Computed values

We ran DFT-LDA on NdCu4P2 (Pnnm) (remark: 4f moments left out) and found that its magnetic moment per formula unit is 0.00 μB.
When CoAu2AgIn (P3m1) is calculated with r2SCAN meta-GGA (remark: another spin order may be lower), the net magnetisation is 1.66 μB per formula unit.
We ran HSE06 hybrid DFT on K2PdP2 (Cmcm) and found that its net moment per formula unit is 0.00 μB.
We ran r2SCAN+rVV10 on MnGeSe3 (P21/m) and found that its magnetic moment per formula unit is 3.34 μB.
When Lu3Y2Pt2In (I-42m) is calculated with r2SCAN meta-GGA, the magnetic moment per formula unit is 0.54 μB.
We ran r2SCAN meta-GGA on YNi3 (P3m1) (remark: the magnetic order is undecided) and found that its magnetic moment is 0.61 μB/formula unit.
We ran HSE06 hybrid DFT on Fr3FeF6 (Fm-3m) (remark: other calculations of this phase find no net moment) and found that its total spin moment is 5.0 μB per formula unit.
When CaMnRuP2 (F222) is calculated with r2SCAN meta-GGA (remark: another spin order may be lower), the net moment is 1.51 μB/formula unit.
When HfZr2NbAl3 (P-6m2) is calculated with r2SCAN meta-GGA, the magnetic moment per formula unit is 0.00 μB.
When Li4Cu3MnO8 (R-3m) is calculated with r2SCAN+U, the net moment per formula unit is 0.00 μB.
When TaRe3 (Pm-3n) is calculated with DFT (PBE), the net magnetisation is 0.00 μB per formula unit.
When β-MoB2 (R-3m) is calculated with r2SCAN meta-GGA, the magnetic moment is 0.00 μB per formula unit.